DFT results

Compound  Space group  System  Theory  Result
elpasolite AlF6NaRb2  Fm-3m  temperature: 300 K  r2SCAN meta-GGA  cubic force at classical thermal amplitudes (% of harmonic) 19; four-phonon share of heat-carrying phonon scattering in per cent 17; percentage of κ_lat carried by phonon coherences 6
FeS4V2  P1  -  r2SCAN meta-GGA  net magnetic moment μ 0.0 Bohr magnetons per atom
F2O2Sr2  C2/m  -  r2SCAN meta-GGA  hole effective mass along the a axis 1.6 m₀; hole effective mass along the b axis 2.7 m₀
WH  P63/mmc  -  r2SCAN meta-GGA  (ρλ)_max (worst transport axis) 19.4 ×10⁻¹⁶ Ω m²
ordered GaSe0.75S0.25  Cm  freestanding sheet, 1L nanosheet  r2SCAN+D3(BJ)  cleavage energy 0.3 J/m2
C4CaNi3O12  R32  -  r2SCAN+U  ⟨V_Bader⟩(Ca) 11.9 Å³; ⟨V_Bader⟩(Ni) 8.9 Å³; ⟨V_Bader⟩(C) 2.9 Å³; ⟨V_Bader⟩(O) 12.5 Å³
FeNbO4  I-4m2  -  r2SCAN+U  VB1–VB2 splitting in the spin channel of the VBM 0.35 eV
ZnC  P-3m1  -  r2SCAN+rVV10  (ρλ)_max (worst transport axis) 216 ×10⁻¹⁶ Ω m²
C4IrSc3  C2/m  (110) face  r2SCAN meta-GGA  work function φ 3.6 eV
Ca6Co3FeO12  C2  -  r2SCAN+U shifted to the HSE06 gap  RI (long-wavelength limit) 2.11; high-frequency relative permittivity 4.44; refractive index n (λ = 589 nm) 2.20; birefringence Δn at long wavelengths 0.197; birefringence at 589 nm 0.262; optical absorption edge at 1 μm⁻¹ (direct transitions only) 2.82 eV
Hf4MoPd3  P4/mmm  (110) face, thickness t = 4.6 Å  r2SCAN meta-GGA  mean distance to the closest neighbouring atom 2.650 Å; film thickness (nucleus to nucleus) 2.346 Å; shortest interatomic distance d_min 2.625 Å
ordered Pd3Sn0.75Ge0.25  P4/mmm  -  r2SCAN meta-GGA  principal component of the electric field gradient at the germanium site -0.91 ×10²¹ V/m²; EFG asymmetry parameter η at the Ge site 0.00; Ge quadrupolar coupling constant CQ (absolute value) 4.31 MHz; position of the highest-frequency peak in the germanium NQR spectrum 0.718 MHz
AgBiOSe  Pca21  -  r2SCAN meta-GGA  energy separation between the two highest valence bands 0.21 eV
CdAl3PbAs5  P1  -  r2SCAN+rVV10  net magnetic moment μ 0.0 Bohr magnetons per atom
TeZr5  C2/m  -  r2SCAN meta-GGA  volume per atom 23 Å³ per atom
LaRhSb  I41md  -  r2SCAN+rVV10  density of states at the Fermi energy including spin-orbit interaction 0.50 per eV per atom